We ran PET-OMat-S (machine-learned potential) on Ta<sub>2</sub>WMo<sub>2</sub> (space group I4mm) and found that its volume of the unit cell (Z = 2) is 167.1 Å³.
We ran PET-OMAD-S (machine-learned potential) on Cu<sub>3</sub>BrI<sub>2</sub> (space group Imm2) and found that its volume of the unit cell is 297.8 Å³ and its number of atoms in the cell is 12.
We ran r2SCAN+rVV10 on TiO(IO<sub>3</sub>)<sub>2</sub> (space group Cmc2<sub>1</sub>) and found that its volume of the unit cell (Z = 4) is 589.2 Å³.
When Li2CdGeSe2Te2 (space group Fmm2) is calculated with HSE12s, the volume of the unit cell is 884.0 Å³ and the number of formula units Z is 4.
When Hg<sub>7</sub>Cu (space group I4/mmm) is calculated with PBEsol, the volume of the unit cell (Z = 2) is 337.7 Å³.
When V<sub>2</sub>ZnSn<sub>2</sub> (space group C2/m) is calculated with r²SCAN, the volume of the unit cell is 615.9 Å³ and the number of formula units Z is 6.
When C20H12Cl2N2 (space group P-1) is calculated with r2SCAN+rVV10, the volume of the unit cell is 766.8 Å³ and the number of formula units Z is 2.
We ran PBEsol on Al<sub>3</sub>Sb<sub>2</sub>As (space group Cm) and found that its volume of the unit cell is 647.4 Å³, its number of formula units Z is 4 and its volume per atom is 26.97 Å³.
We ran r2SCANh on Si<sub>9</sub>O<sub>4</sub>N<sub>6</sub> (space group P2<sub>1</sub>) and found that its volume of the unit cell (Z = 2) is 506.2 Å³.
When delafossite CuCrO<sub>2</sub> is calculated with LDA (remark: not the ground state), the volume of the unit cell (hexagonal axes, 12 atoms) is 124.3 Å³ and the volume per atom is 10.36 Å³.
We ran r²SCAN on LiSi<sub>3</sub>BO<sub>8</sub> (space group P-4) and found that its volume of the unit cell (Z = 1) is 145.1 Å³ and its volume per atom is 11.16 Å³.
When TaAs<sub>2</sub> (space group C2/m) is calculated with MACE-MPA-0+D3(BJ) (machine-learned potential), the volume of the unit cell is 211.7 Å³, the number of formula units Z is 4 and the volume per atom is 17.64 Å³.
We ran MACE-MPA-0 (machine-learned potential) on Mn<sub>3</sub>Fe<sub>3</sub>Ge<sub>2</sub> (space group P-6m2) and found that its volume of the unit cell is 94.18 Å³ and its number of formula units Z is 1.
We ran PET-OMAD-S+D3(BJ) (machine-learned potential) on Bi<sub>2</sub>S<sub>2</sub>Se (space group Pnnm) and found that its volume of the unit cell (10 atoms) is 275.6 Å³.
When ZrPd<sub>2</sub>Zn (space group P6<sub>3</sub>/mmc) is calculated with r²SCAN, the volume of the unit cell (Z = 2) is 135.5 Å³.
When ReSiO<sub>4</sub> (space group I4<sub>1</sub>md) is calculated with r²SCAN, the volume of the unit cell (24 atoms) is 229.4 Å³ and the volume per atom is 9.560 Å³.
We ran PET-MAD-S 1.6 (machine-learned potential) on TiZr2Si2 (space group P4/mbm) and found that its volume of the unit cell (Z = 2) is 177.2 Å³.
We ran r2SCAN+D3(BJ)-ATM on Ca<sub>2</sub>SnO<sub>4</sub> (space group Pbam) and found that its volume of the unit cell is 180.7 Å³ and its number of formula units Z is 2.
We ran PBEsol on Sc4In3S (space group Cmmm) and found that its volume of the unit cell (Z = 2) is 357.2 Å³.
We ran PET-OMat-S (machine-learned potential) on TiTaMo<sub>4</sub> (space group Cmmm) and found that its volume of the unit cell is 193.9 Å³ and its number of atoms in the cell is 12.
When Ba<sub>4</sub>LiAg<sub>3</sub>P<sub>4</sub> (space group Imm2) is calculated with MACE-MPA-0 (machine-learned potential), the volume of the unit cell is 626.7 Å³, the number of atoms in the cell is 24 and the volume per atom is 26.11 Å³.
We ran r²SCAN on HfCuSi<sub>2</sub> (space group P4/nmm) and found that its volume of the unit cell is 120.6 Å³ and its number of atoms in the cell is 8.
When SrPtCd (space group Pnma) is calculated with PBE, the volume of the unit cell is 298.7 Å³ and the number of atoms in the cell is 12.
When CaTaIr<sub>2</sub>Al (space group I-4m2) is calculated with SOGGA11, the volume of the unit cell is 198.5 Å³, the number of formula units Z is 2 and the volume per atom is 19.85 Å³.
We ran r²SCAN on Na<sub>6</sub>Li<sub>2</sub>MnO<sub>6</sub> (space group R-3) and found that its volume of the unit cell (hexagonal axes) is 501.8 Å³ and its number of formula units Z is 3.
When Cs<sub>2</sub>ClI (space group R-3m) is calculated with r²SCAN, the volume of the unit cell (hexagonal axes) is 603.3 Å³ and the number of atoms in the cell is 12.
When CuInGe (space group F-43m) is calculated with PBEsol, the volume of the unit cell (Z = 4) is 234.7 Å³.
When Ta<sub>2</sub>TiC<sub>3</sub> (space group C2/m) is calculated with PBEsol, the volume of the unit cell (Z = 4) is 254.9 Å³ and the volume per atom is 10.62 Å³.
We ran PET-OMat-S (machine-learned potential) on Nb<sub>2</sub>MoWPt<sub>2</sub>Al<sub>10</sub> (space group Fmm2) and found that its volume of the unit cell (64 atoms) is 998.1 Å³.
We ran PBE on Ge<sub>8</sub>S<sub>3</sub>Se<sub>2</sub>Te<sub>3</sub> (space group C2/m) and found that its volume of the unit cell is 753.6 Å³, its number of formula units Z is 2 and its volume per atom is 23.55 Å³.
When Zn2GeSiN4 (space group P21) is calculated with MACE-MPA-0 (machine-learned potential), the volume of the unit cell is 179.7 Å³ and the number of formula units Z is 2.
We ran r²SCAN on Ti<sub>5</sub>NbC<sub>3</sub>N<sub>3</sub> (space group P3m1) and found that its volume of the unit cell (12 atoms) is 120.1 Å³.